| Formula | Space group | System | Method | Remark | Result | experiment |
|---|---|---|---|---|---|---|
| Mn5Fe | P-62m | +2.25% shear strain between [11-20] and [1-100] | MEAM (force field) | - | lowest Γ-point phonon frequency excluding acoustic modes (imaginary reported as negative) 112.0 cm⁻¹ | - |
| Zn2LaS3 | P-3m1 | - | HSE06 | - | lowest Γ-point phonon frequency excluding acoustic modes (imaginary reported as negative) -60.58 cm⁻¹ | - |
| Ba2Ni3S5 | Cmmm | - | PBEsol | - | lowest Γ-point phonon frequency excluding acoustic modes (imaginary reported as negative) -82.42 cm⁻¹ | - |
| Pb5Sn3Se8 | R-3m | on the lattice of Cd5Sn3Se8 | r²SCAN | - | lowest Γ-point phonon frequency excluding acoustic modes (imaginary reported as negative) 33.81 cm⁻¹ | - |
| CaLaAsTe | R3m | on the lattice of CaLaAsSe | PBEsol | - | lowest Γ-point phonon frequency excluding acoustic modes (imaginary reported as negative) 112.3 cm⁻¹ | - |
| BaSe2S | P-421m | -3% uniaxial strain along [100] | r²SCAN | - | lowest Γ-point phonon frequency excluding acoustic modes (imaginary reported as negative) 64.64 cm⁻¹ | - |
| RbF2 | I4/mmm | +3% uniaxial strain along [100], other dimensions held | SevenNet-l3i5 (machine-learned potential) | - | lowest Γ-point phonon frequency excluding acoustic modes (imaginary reported as negative) 99.98 cm⁻¹ | - |
| tungsten(IV) telluride (WTe2) | R3m | - | rVV10 | - | lowest Γ-point phonon frequency excluding acoustic modes (imaginary reported as negative) 116.2 cm⁻¹ | - |
| Nb4CuAl | I422 | - | HSE06 | - | lowest Γ-point phonon frequency excluding acoustic modes (imaginary reported as negative) 86.83 cm⁻¹ | - |
| In5P2As2Sb | R3m | - | PBEsol | - | lowest Γ-point phonon frequency excluding acoustic modes (imaginary reported as negative) 27.37 cm⁻¹; lattice thermal conductivity (κxx + κyy + κzz)/3 at room temperature 10.23 W/m-K; κ_lat ⊥ c at room temperature 11.55 W/m-K; lattice thermal conductivity (κxx + κyy + κzz)/3 at room temperature with one isotope per element 10.26 W/m-K | - |
| L21 HfRh2Al | - | - | PET-OMat-S (machine-learned potential) | - | lowest Γ-point phonon frequency excluding acoustic modes (imaginary reported as negative) 127.6 cm⁻¹ | - |
| niobyl phosphate (NbPO5) | P4/nmm | - | HSE06 | - | lowest Γ-point phonon frequency excluding acoustic modes (imaginary reported as negative) 50.43 cm⁻¹ | - |
| HfSn4S6Se4 | P3m1 | +1.5% biaxial strain in the (0001) plane, other dimensions held | rVV10 | - | lowest Γ-point phonon frequency excluding acoustic modes (imaginary reported as negative) 12.58 cm⁻¹ | - |
| SrCoIn | Pnma | - | HSE06 | - | lowest Γ-point phonon frequency excluding acoustic modes (imaginary reported as negative) 66.33 cm⁻¹ | - |
| NaAg4Br5 | I4/mmm | +1.6% biaxial strain in the (001) plane, other dimensions held | r²SCAN | - | lowest Γ-point phonon frequency excluding acoustic modes (imaginary reported as negative) 21.65 cm⁻¹ | - |
| InGa3NP2As | Pmm2 | +3% biaxial strain in the (001) plane, other dimensions held | r²SCAN | - | lowest Γ-point phonon frequency excluding acoustic modes (imaginary reported as negative) 80.31 cm⁻¹ | - |
| orthorhombic silicon(IV) sulfide | - | - | r²SCAN+D3(BJ) | - | lowest Γ-point phonon frequency excluding acoustic modes (imaginary reported as negative) 82.39 cm⁻¹ | - |
| Li6PO5Cl | F-43m | - | PBEsol | - | lowest Γ-point phonon frequency excluding acoustic modes (imaginary reported as negative) -101.3 cm⁻¹ | - |
| Ni5Al3 | Cmmm | +2% biaxial strain in the (100) plane | PET-OMat-S (machine-learned potential) | - | lowest Γ-point phonon frequency excluding acoustic modes (imaginary reported as negative) 103.6 cm⁻¹ | - |
| BaPdInGa | R3m | - | PBEsol | - | lowest Γ-point phonon frequency excluding acoustic modes (imaginary reported as negative) 73.33 cm⁻¹; phonon contribution to the basal-plane electrical resistivity at room temperature 46.19 uOhm cm; c-axis resistivity due to electron-phonon scattering at room temperature 124.7 uOhm cm; electron-phonon coupling parameter 1.099; electronic MFP λe (T = 300 K) 3.496 nm | - |
| BaPbWO6 | P312 | - | PET-MAD-S 1.6 (machine-learned potential) | - | lowest Γ-point phonon frequency excluding acoustic modes (imaginary reported as negative) 40.02 cm⁻¹ | - |
| Ruddlesden–Popper Sr3Ti2O7 | - | - | PBEsol | - | lowest Γ-point phonon frequency excluding acoustic modes (imaginary reported as negative) 82.77 cm⁻¹; lattice thermal conductivity (κxx + κyy + κzz)/3 at room temperature 4.290 W/m-K; κ_lat ⊥ c at room temperature 5.121 W/m-K; κph ∥ c at room temperature 2.628 W/m-K; lattice thermal conductivity (κxx + κyy + κzz)/3 at room temperature with one isotope per element 4.299 W/m-K | - |
| KNa2TlBrCl3 | Pm | +3% biaxial strain in the (001) plane, other dimensions held | SevenNet-0 (machine-learned potential) | - | lowest Γ-point phonon frequency excluding acoustic modes (imaginary reported as negative) 33.85 cm⁻¹ | - |
| Ga5P2As3 | I-4m2 | - | PBEsol | - | lowest Γ-point phonon frequency excluding acoustic modes (imaginary reported as negative) 62.12 cm⁻¹; lattice thermal conductivity (κxx + κyy + κzz)/3 at room temperature 27.18 W/m-K; κ_lat ⊥ c at room temperature 31.14 W/m-K; lattice thermal conductivity (κxx + κyy + κzz)/3 at room temperature with one isotope per element 27.74 W/m-K | - |
| TaFeRh2 | P4/mmm | on the lattice of TaRuRh2 | MACE-MPA-0 (machine-learned potential) | - | lowest Γ-point phonon frequency excluding acoustic modes (imaginary reported as negative) 93.23 cm⁻¹ | - |
| Al2PSb | Pmc21 | - | PBEsol | - | lowest Γ-point phonon frequency excluding acoustic modes (imaginary reported as negative) 50.59 cm⁻¹; lattice thermal conductivity (κxx + κyy + κzz)/3 at room temperature 24.56 W/m-K; lattice thermal conductivity (κxx + κyy + κzz)/3 at room temperature with one isotope per element 24.87 W/m-K | - |
| scheelite lutetium vanadate | - | - | PBEsol | - | lowest Γ-point phonon frequency excluding acoustic modes (imaginary reported as negative) 111.2 cm⁻¹; lattice thermal conductivity (κxx + κyy + κzz)/3 at room temperature 5.635 W/m-K; κ_lat ⊥ c at room temperature 5.929 W/m-K; κph ∥ c at room temperature 5.046 W/m-K; lattice thermal conductivity (κxx + κyy + κzz)/3 at room temperature with one isotope per element 5.637 W/m-K | LuVO4 (I41/amd): thermal conductivity = 8 W/(m K) (single crystal, along c, undoped, approximate literature average); LuVO4 (zircon type, I41/amd): thermal conductivity = 9.77 W/(m K) (along c) |
| C31H16Br2N9 | P-1 | - | PET-OMAD-S+D3(BJ) (machine-learned potential) | - | lowest Γ-point phonon frequency excluding acoustic modes (imaginary reported as negative) -49.02 cm⁻¹ | - |
| Ni5Sn | Cmmm | - | r²SCAN | - | lowest Γ-point phonon frequency excluding acoustic modes (imaginary reported as negative) 137.2 cm⁻¹ | - |
| TlNO3 | R3m | - | r²SCAN | doubtful: it relaxed to a cell whose proportions differ from the given one's by over 8% | lowest Γ-point phonon frequency excluding acoustic modes (imaginary reported as negative) 78.83 cm⁻¹ | - |
| MgCd2Hg2Se5 | I-4m2 | -2.4% uniaxial strain along [110] | r²SCAN | - | lowest Γ-point phonon frequency excluding acoustic modes (imaginary reported as negative) 14.54 cm⁻¹ | - |
| SrPtAs2 | P2/m | - | HSE06 | - | lowest Γ-point phonon frequency excluding acoustic modes (imaginary reported as negative) 81.76 cm⁻¹ | - |